Simulation summary

Formula & Symmetry & Method & Result \\
\hline
C14H14Zr & Cc & r2SCAN+rVV10 & hull distance 211 meV per atom; cohesion energy 5.07 eV/atom; D_calc 1.68 g/cm^3 \\
Sr5Ir2Zn5 & C2/m & r²SCAN & elastic constant C11 54.7 GPa; elastic constant C12 23.5 GPa; elastic constant C13 15.6 GPa; elastic constant C22 67.2 GPa; elastic constant C23 21.7 GPa; elastic constant C33 58.1 GPa \\
ZrVNiSi3 & Amm2 & HSE06 & volume 14.4 Å3/atom \\
CdSnAsP & I212121, #24 & r2SCAN+rVV10 & dE_g/dP 73.6 meV/GPa; calculated hydrostatic deformation potential of the gap (dE_g/dlnV) -4.59 eV; calculated rate of change of the minimum vertical gap with the natural logarithm of volume -4.59 eV; hydrostatic bulk modulus 62.4 GPa \\
CaCN2(11-20)/La2O2S(01-11) junction & - & r2SCAN+rVV10 & work of interfacial separation 0.73 J/m²; shortest interatomic distance across the interface 2.22 Å; interfacial dipole -0.51 eV \\
SiSe2 & P21/c, #14 & r2SCAN+rVV10 & bulk modulus B0 17 GPa \\
BaSnO3 & R-3m, #166 & r²SCAN & minimum Sn–O interatomic distance 2.01 Å; minimum Ba–O interatomic distance 2.96 Å \\
Sb4Te3 & R-3m & HSE06 + SOC & intrinsic a-axis thermopower at 300 K 55 μV/K; intrinsic a-axis thermopower at 600 K 50 μV/K; intrinsic a-axis thermopower at 900 K 14 μV/K \\